Compound  Symmetry  Case  expt.  Method  Calculated band-gap energy [eV]
Zr3N4 (zirconium(IV) nitride)  R-3m  (11-20) slab, 8.5 Å thick film  bulk Zr3N4 (cubic Th3P4 type, I-43d): band gap 1.6 eV (direct; spectroscopy combined with theory, soft X-ray spectroscopy)  DFT-HSE06  1.80
VSn4  Im-3m  -  -  DFT-r2SCAN  0.00
MgVO3  Cmcm  -  -  DFT-HSE06  4.04
PbSO  P21212  -  -  LAK  0.00
TiSn3SSe7  Pm  -2.4% biaxial strain in the (001) plane, other dimensions held  -  HSE06+D3(BJ)  0.00
LiNpCl5  C2/c  -  -  r²SCAN+U  2.04
Mg4SSe3  Pm-3m  external pressure of 6 GPa  -  DFT-HSE06  2.95
Fe6Co  R-3m  external pressure of 4.5 GPa  -  HSEsol  0.00
VAl  P21/m  -  -  DFT-r2SCAN  0.00
CsLiSnBr4Cl2  C2  -  -  rSCAN  2.60
InTi3N2  P63/mmc  -  -  DFT-HSE06  0.00
Ga4PAs2Sb  P-42m  constrained to the Al4PAs2Sb lattice  -  r²SCAN0  1.70
C9H9NO2  P-1  -  -  DD-RSH-CAM  5.66
Mn(SO4)2 (manganese(IV) sulfate)  R3  -  -  DFT-HSE06  1.97
CsPtHCl6  P1  -  -  DFT-HSE06  2.82
CuMoSe4  P-1  -  -  PBEsol+SOC  0.00